Calculated properties

RhPtNiAl3 (P3m1), -3% biaxial strain in the (0001) plane by PBEsol+DMFT -> electronic heat capacity coefficient γ 7.146 mJ/(mol K²)
Rh7Ni2 (P-31m) by PBEsol+DMFT -> electronic heat capacity coefficient γ 51.813 mJ/(mol K²)
Zr2MnZn16 (R3m) by DFT-r2SCAN -> energy above hull 15 meV/atom, cohesive energy 2.19 eV/atom, states at Fermi level 0.25 per eV per atom, unenhanced Sommerfeld coefficient 11.0 mJ/(mol K²), density 7.60 g/cm³
WRu5 (P-62m) by PBEsol+DMFT -> electronic heat capacity coefficient γ 10.902 mJ/(mol K²)
rhombohedral Ca3Ni6PtB2 (R-3m) by DFT-r2SCAN -> energy above hull 0.0 meV/atom, cohesive energy 4.83 eV/atom, states at Fermi level 0.18 per eV per atom, unenhanced Sommerfeld coefficient 5.2 mJ/(mol K²), density 7.01 g/cm³, formation energy with spin-orbit coupling -0.473 eV/atom
tetragonal MgCdTe2 (P-4m2) by r²SCAN+rVV10 -> vibrational entropy (50 K) 34.8 J/(mol K), vibrational entropy (100 K) 76.0 J/(mol K), vibrational entropy (200 K) 133.6 J/(mol K), vibrational entropy (298 K) 170.8 J/(mol K), vibrational entropy (600 K) 238.8 J/(mol K), vibrational entropy (1000 K) 289.6 J/(mol K)
monoclinic Co3IrNi (Cm) by PBEsol+DMFT -> electronic heat capacity coefficient γ 45.555 mJ/(mol K²)
monoclinic GdIn3O6 (P21/c) by PET-OMat, harmonic, on a structure that the potential relaxed and DFT didn't -> ratio of the lowest phonon gap's upper edge to its lower (1 if there is no gap) by a learned potential 1.02, zero-point energy by a learned potential 54.1 meV per atom, vibrational entropy at 298 K by a learned potential 233 J/(mol K)
Y2Ru5Ga9 (I4/mmm) by DFT-r2SCAN -> energy above hull 0.0 meV/atom, cohesive energy 4.65 eV/atom, states at Fermi level 0.18 per eV per atom, unenhanced Sommerfeld coefficient 6.9 mJ/(mol K²), density 8.64 g/cm³
CsCl-type ScRu by DFT-PBEsol -> mean linear thermal expansion coefficient at 300 K 8.897 10⁻⁶/K, mean Grüneisen parameter at 300 K 1.680, heat capacity at constant pressure at 300 K 48.54 J/(mol K), entropy at 298.15 K 63.62 J/(mol K)
orthorhombic Fe3Pd13 (Amm2) by DFT-r2SCAN -> energy above hull 17 meV/atom, cohesive energy 4.33 eV/atom, states at Fermi level 0.61 per eV per atom, unenhanced Sommerfeld coefficient 22.9 mJ/(mol K²), density 11.06 g/cm³
tetragonal V8Pd (I4/mmm), at a pressure of 4.5 GPa by PBEsol+DMFT -> electronic heat capacity coefficient γ 26.856 mJ/(mol K²)
tetragonal MgRh2Al (P4/mmm) by PBEsol+DMFT -> electronic heat capacity coefficient γ 3.008 mJ/(mol K²)
CaY2S4 (Fd-3m) by r²SCAN+rVV10 -> isochoric heat capacity (50 K) 38.5 J/(mol K), isochoric heat capacity (100 K) 95.2 J/(mol K), isochoric heat capacity (200 K) 145.6 J/(mol K), isochoric heat capacity (298 K) 160.3 J/(mol K), isochoric heat capacity (600 K) 170.8 J/(mol K), isochoric heat capacity (1000 K) 172.9 J/(mol K)
a-Co66Fe22B12 by DFT-r2SCAN (remark: a learned potential made the glass) -> vibrational entropy at 300 K 3.31 k_B per atom, zero-point energy 43.2 meV/atom
rhombohedral MnFe3Co8Ga4 (R-3m) by DFT-r2SCAN -> energy above hull 0.0 meV/atom, cohesive energy 4.40 eV/atom, states at Fermi level 0.42 per eV per atom, unenhanced Sommerfeld coefficient 15.8 mJ/(mol K²), density 8.85 g/cm³
Sr2GaSn3 (Pmm2) by DFT-r2SCAN -> energy above hull 111 meV/atom, cohesive energy 3.21 eV/atom, states at Fermi level 0.37 per eV per atom, unenhanced Sommerfeld coefficient 5.28 mJ/(mol K²), density 5.30 g/cm³, formation energy with spin-orbit coupling -0.509 eV/atom
monoclinic Cu2Al2Te3S (C2) by r²SCAN+rVV10 -> isochoric heat capacity (50 K) 66.4 J/(mol K), isochoric heat capacity (100 K) 121.6 J/(mol K), isochoric heat capacity (200 K) 168.8 J/(mol K), isochoric heat capacity (298 K) 184.0 J/(mol K), isochoric heat capacity (600 K) 195.2 J/(mol K), isochoric heat capacity (1000 K) 198.4 J/(mol K)
A-site-ordered perovskite DyCu3Fe4O12 by r²SCAN+U -> isochoric heat capacity (50 K) 46 J/(mol K), isochoric heat capacity (100 K) 140 J/(mol K), isochoric heat capacity (200 K) 296 J/(mol K), isochoric heat capacity (298 K) 380 J/(mol K), isochoric heat capacity (600 K) 464 J/(mol K), isochoric heat capacity (1000 K) 486 J/(mol K)
orthorhombic Sc5ZrIn6 (Immm) by DFT-r2SCAN -> energy above hull 6 meV/atom, cohesive energy 3.88 eV/atom, states at Fermi level 0.54 per eV per atom, unenhanced Sommerfeld coefficient 15.1 mJ/(mol K²), density 6.26 g/cm³
tetragonal Sc5Mg2RuRh2 (P4/mbm) by DFT-r2SCAN -> energy above hull 87 meV/atom, cohesive energy 4.60 eV/atom, states at Fermi level 0.60 per eV per atom, unenhanced Sommerfeld coefficient 14.3 mJ/(mol K²), density 4.82 g/cm³
Zr2Pt9Bi (P4/mmm) by DFT-r2SCAN -> energy above hull 70 meV/atom, cohesive energy 6.13 eV/atom, states at Fermi level 0.32 per eV per atom, unenhanced Sommerfeld coefficient 9.1 mJ/(mol K²), density 17.72 g/cm³, formation energy with spin-orbit coupling -0.679 eV/atom
tetragonal Rh5Ni4 (001) (I4/mmm), film thickness 5.5 Å by PBEsol+DMFT -> electronic heat capacity coefficient γ 84.879 mJ/(mol K²)
orthorhombic RePt3Fe4 (Fmm2) by PBEsol+DMFT (remark: not the ground state) -> electronic heat capacity coefficient γ 83.20 mJ/(mol K²)